tetragonal LaYAl₂O₆ (P4/mmm) by r2SCAN → unit cell volume (10 atoms) 104.1 Å³
trigonal SnGeSiO₆ (P312) by PBEsol → conventional cell volume (Z = 1) 87.08 Å³, volume per atom 9.675 Å³
tetragonal Ag₂CuSn (I4̄m2) by PET-MAD-S 1.6 (machine-learned potential) (remark: doubtful: it relaxed to a cell whose proportions differ from the given one's by over 8%) → unit cell volume (8 atoms) 138.6 Å³
tetragonal CoPdSi (P4/nmm) by r2SCAN → volume of the unit cell 75.18 Å³, number of formula units Z 2
MgInZr8Cu2 (I4/mmm) by r2SCAN → unit cell volume (24 atoms) 504.3 Å³
BaMnPF (P4/nmm) by r2SCAN → unit-cell volume (Z = 2) 171.2 Å³
orthorhombic Pt₄AgTiCu₄ (Pmmm) by HSE06 → unit cell volume 141.5 Å³, number of formula units Z 1
orthorhombic Rb₃NbSe₂Te₂ (Fmm2) by HSE06 → volume of the unit cell (32 atoms) 1317 Å³, volume per atom 41.17 Å³
cubic B₄Sb₃P (P4̄3m) by PBEsol → volume of the conventional unit cell (Z = 1) 129.0 Å³, volume per atom 16.12 Å³
orthorhombic Pd₃In₂ (Fddd) by SevenNet-l3i5 (machine-learned potential) → cell volume 727.9 Å³, number of formula units Z 8
monoclinic W₂MoReTe₈ (Pm) by PBE+D3(BJ) → volume of the unit cell (Z = 1) 294.1 Å³, volume per atom 24.51 Å³
trigonal CdGeTe (P3m1) by r2SCAN+rVV10 → unit cell volume (Z = 1) 76.30 Å³, volume per atom 25.43 Å³
cubic HgPb₃ (Pm3̄m) by r2SCAN → volume of the unit cell 117.6 Å³, number of atoms in the cell 4
orthorhombic In₃GaP₄ (Amm2) by MACE-MPA-0+D3(BJ) (machine-learned potential) → cell volume V 392.6 Å³, number of formula units Z 2, volume per atom 24.54 Å³
Ta2WMo3P2 (Fmm2) by PBEsol → volume of the unit cell (64 atoms) 945.9 Å³
L12 Fe₃Pd (Pm3̄m) by PBE → cell volume V 51.87 Å³, number of formula units Z 1
zircon-type ScAsO₄ by HSE06 → volume of the conventional unit cell (Z = 4) 276.5 Å³
orthorhombic TiSi₂O₆ (C222) by PBEsol → cell volume 282.8 Å³, number of atoms in the cell 18
tetragonal Ru₈Ge (I4/mmm) by PBEsol → unit cell volume (18 atoms) 243.3 Å³
triclinic AgPbAsO₄ (P1̄) by PBEsol → unit cell volume 213.7 Å³, number of atoms in the cell 14, volume per atom 15.27 Å³
tetragonal BaPd₄Ga₄ (I4/m) by r2SCAN → unit-cell volume 352.1 Å³, number of formula units Z 2
orthorhombic Mn₂O₃ (Pmmn) by r2SCAN+U → volume of the unit cell (10 atoms) 109.4 Å³
Ti3Al (P63/mmc) by PBEsol → cell volume 128.7 Å³, number of atoms in the cell 8
CaBiO3 (R3) by r2SCAN+rVV10 → volume of the unit cell (hexagonal axes, 30 atoms) 440.4 Å³
rhombohedral GeSi₄C₄Sn (R3m) by PBE → conventional cell volume (hexagonal axes, 30 atoms) 400.1 Å³
cubic ZrRuFeGe (F4̄3m) by r2SCAN → conventional cell volume (16 atoms) 229.9 Å³, volume per atom 14.37 Å³
orthorhombic Er₂MnN₃ (Immm) by r2SCAN → cell volume 149.0 Å³, number of formula units Z 2, volume per atom 12.42 Å³
hexagonal PbTaS₂ (P6₃/mmc) by r2SCAN → unit cell volume 175.4 Å³, number of atoms in the cell 8
tetragonal BaHgAsF (P4/nmm) by r2SCAN → unit cell volume (8 atoms) 187.3 Å³, volume per atom 23.41 Å³
monoclinic Cd₆S₂SeTe₃ (Cm) by OFR2 → unit-cell volume 716.0 Å³, number of atoms in the cell 24, volume per atom 29.83 Å³
tetragonal AgAlSiO₄ (I4̄) by PBEsol → unit cell volume 188.0 Å³, number of atoms in the cell 14, volume per atom 13.43 Å³
hexagonal W₂AlC (P6₃/mmc) by r2SCAN → unit cell volume 106.0 Å³, number of atoms in the cell 8